Calculations on Si15O8N14 in Cmc21 with DFT (r2SCAN) yield a total magnetization of 0.00 μB per formula unit.
With DFT (r2SCAN), we obtain for Na3BiFe2O6 in C2/m a magnetic moment per formula unit of 0.00 μB.
With DFT (r2SCAN), we obtain for LaTa5N4 in C2/m a total spin moment of 0.00 μB per formula unit.
With HSE06+D3, we obtain for sursassite Mn2Al3Si3O11(OH)3 (remark: D3 may have made this false; in its own antiferromagnetic order) a net magnetic moment of 0.00 μB per formula unit.